Computed values

DFT (r2SCAN) run on MgS (space group R3m) finished: largest component of the Pockels tensor = 0.92 pm/V, maximum n³r = 6.74 pm/V, largest electro-optic n³r normalised to the permittivity along the field = 1.04 pm/V
r2SCAN+rVV10 run on Rb4AgBr5 (space group I4) finished: atomic volume = 36.5 Å^3/atom
DFT (r2SCAN) run on PaNiBN (space group P4/nmm) finished: ρλ along the worst axis = 230 ×10⁻¹⁶ Ω m²
B3LYP run on CuAlTe2 (space group I-42d), (001) biaxial strain, ε = +1.5% finished: calculated Eg^dir = 2.427 eV [experiment: unstrained CuAlTe2 (I-42d): band gap = 2.06 eV (approximate)]
r2SCAN+rVV10 run on Y4SbAs2Te (space group P2/m) finished: bandwidth of hyperbolic dispersion = 0.00 eV, average imaginary part of the interband relative permittivity (800–2500 nm) = 1.9
mBEEF run on PbSnZn2Te4 (space group R3m) (remark: doubtful: it includes the strain energy of another functional's geometry) finished: enthalpy of formation = -0.21 eV per atom
DFT (r2SCAN) run on interstitial hydrogen at the interface of GaAs grown on (001)-oriented germanium, 1.55×10¹⁴ atoms/cm² (remark: another sort of site lies lower) finished: interface segregation energy E_seg with respect to bulk Ge = -0.12 eV, interface segregation energy with respect to a bulk-like site in GaAs = -0.42 eV, transfer energy from bulk Ge to bulk GaAs = 0.30 eV
hybrid DFT (HSE06) run on CdSnAsP (space group I212121), C on As's site finished: E(0/-) - E_VBM = 0.03 eV, E_CBM - E(0/-) = 0.72 eV
DFT (r2SCAN) run on Cu3InSe4 (space group I-42m) finished: ωp = 3.55 eV, r.m.s. Fermi speed = 3.78 ×10⁵ m/s, resistivity–mean free path product (ρλ) = 16.5 ×10⁻¹⁶ Ω m², minimum plasma frequency = 3.40 eV, largest intraband plasma frequency = 3.83 eV, figure of merit ρλ along the optimal transport axis = 14.3 ×10⁻¹⁶ Ω m²
r2SCAN+rVV10 run on tetragonal MoSi2 (110)/tetragonal Bi2O2Te (101) interface, coincidence cell 2 finished: shortest nearest-neighbor distance across the interface = 2.69 Å, interfacial dipole = 0.726 eV
r2SCAN+rVV10 run on Hf3Zr5Au8In4 (space group Amm2) finished: calculated Eg = 0.00 eV
HISS run on BaCuSnSb (space group Cmcm), (100) surface, 11.8 Å film (remark: doubtful: it includes the strain energy of another functional's geometry) finished: surface energy = 0.73 J m-2
DFT (r2SCAN) run on Zr5Rh2Al4 (space group Pbam) finished: R(450 nm) = 55 %, R(550 nm) = 56 %, R(633 nm) = 57 %, R(650 nm) = 58 %
r2SCAN+U run on NiSiF6 (space group R-3) finished: stiffness matrix element C11 = 91.9 GPa, stiffness matrix element C12 = -12.8 GPa, stiffness matrix element C13 = 37.7 GPa, stiffness matrix element C33 = 134 GPa, stiffness matrix element C44 = 69.4 GPa, stiffness matrix element C14 = -29.5 GPa
DFT (r2SCAN) run on Sc4MnAg3 (space group P4/mmm) finished: largest local spin moment inside an integration sphere = 3.93 μB
DFT (r2SCAN) run on H-LaBO3 (space group P21/m) finished: average partial charge on lanthanum by Bader partitioning = 2.27 e, average partial charge on boron by Bader partitioning = 2.40 e, average partial charge on oxygen by Bader partitioning = -1.55 e